Simulation summary

Task: estimate the r²SCAN result for PdIr₃Ti₄ in Pmma, #51.
Answer: energy above the ground-state hull 37 meV/atom, cohesion energy 6.36 eV atom⁻¹, density of states at the Fermi energy 0.83 per eV per atom, bare Sommerfeld coefficient 15.76 mJ/(mol K²), theoretical density 12.07 g/cm³ and E_form (SOC) -0.827 eV atom⁻¹

Task: estimate the r²SCAN result for Zn₂PtPd in Fm-3m, #225.
Answer: energy above the ground-state hull 20 meV/atom, cohesion energy 3.79 eV atom⁻¹, density of states at the Fermi energy 0.35 per eV per atom, bare Sommerfeld coefficient 3.32 mJ/(mol K²), theoretical density 12.8 g/cm³ and E_form (SOC) -0.586 eV atom⁻¹

Q: What does PET-OMAD-S (machine-learned potential) give for tetragonal HfO₂ (at 5 GPa)?
A: The frequency of the lowest Γ-point optical mode (negative values denote imaginary frequencies) is 108.0 cm⁻¹, the mean linear expansion coefficient α at room temperature is 10.81 10⁻⁶/K, the CTE perpendicular to c at room temperature is 9.180 10⁻⁶/K, the c-axis coefficient of thermal expansion (CTE) at room temperature is 14.09 10⁻⁶/K, the Grüneisen constant γ at room temperature is 2.315 and the isobaric heat capacity at room temperature is 57.84 J/(mol K).
In the lab, HfO2 (monoclinic, P21/c) at ambient pressure shows a linear thermal expansion coefficient of 6.45 10⁻⁶/K (298 to 1973 K). In the lab, HfO2 (phase not stated) at ambient pressure shows a linear thermal expansion coefficient of 6.5 10⁻⁶/K and a heat capacity of 60.3 J/(mol K) (298 K).

Task: estimate the r2SCAN+U result for Mn₃O₅ in P-1, #2.
Answer: energy above the ground-state hull 38 meV/atom, density of states at the Fermi energy 0.24 per eV per atom, bare Sommerfeld coefficient 4.56 mJ/(mol K²) and theoretical density 4.91 g/cm³

Q: What does PBEsol+DMFT give for Sn₃CuAuCo in P-3m1, #164?
A: The Sommerfeld coefficient γ is 7.896 mJ/(mol K²).

Task: estimate the first-order quasi-harmonic phonons in HSE06 (with r2SCAN's k-mesh correction) result for GaY₃Te₆ in Cmc2₁, #36.
Answer: HSE06 direction-averaged linear CTE at room temperature 12.2 10⁻⁶/K, HSE06 average coefficient of linear thermal expansion between 300 and 1000 K 12.5 10⁻⁶/K, mode-averaged Gruneisen parameter ⟨γ⟩ from HSE06 at room temperature 1.24, thermal pressure coefficient γ_V at room temperature calculated with HSE06 1.54 MPa/K, HSE06 bulk modulus (Reuss average) at room temperature 40.7 GPa and C_p(300 K) from HSE06 246 J/(mol K)

Task: estimate the r2SCAN+rVV10, harmonic, at constant volume result for Al2BiSb in P-4m2.
Answer: r2SCAN harmonic phonon heat capacity at 298 K 91.6 J/(mol K)

Task: estimate the PBEsol+DMFT result for NiLaAs₂ in P4/nmm, #129.
Answer: Sommerfeld coefficient γ 8.592 mJ/(mol K²)

Task: estimate the r²SCAN result for AuNi₄La₂P₃ in P-4m2, #115.
Answer: energy above the ground-state hull 127 meV/atom, cohesion energy 4.88 eV atom⁻¹, density of states at the Fermi energy 0.52 per eV per atom, bare Sommerfeld coefficient 12.1 mJ/(mol K²), theoretical density 8.25 g/cm³ and E_form (SOC) -0.876 eV atom⁻¹

Q: What does r²SCAN give for Th3Pt in Cmcm?
A: The energy above the ground-state hull is 8 meV/atom, the cohesion energy is 6.53 eV atom⁻¹, the density of states at the Fermi energy is 1.05 per eV per atom, the bare Sommerfeld coefficient is 9.84 mJ/(mol K²), the theoretical density is 12.81 g/cm³ and the E_form (SOC) is -0.658 eV atom⁻¹.

Q: What does r2SCAN+rVV10 give for a-Si₁₆C₅₁N₁₃H₂₀ (at.%, ρ = 2.572 g/cm³) (remark: a learned potential made the glass; the alloy has partly unmixed)?
A: The vibrational contribution to the entropy at room temperature is 0.794 k_B per atom and the phonon zero-point energy is 174 meV/atom.

Q: What does r²SCAN give for IrF₃ in R-3c, #167?
A: The vibrational entropy at 50 K is 7.2 J/(mol K), the vibrational entropy at 100 K is 23.6 J/(mol K), the vibrational entropy at 200 K is 58.0 J/(mol K), the vibrational entropy at 298 K is 86.8 J/(mol K), the vibrational entropy at 600 K is 148.4 J/(mol K) and the vibrational entropy at 1000 K is 197.2 J/(mol K).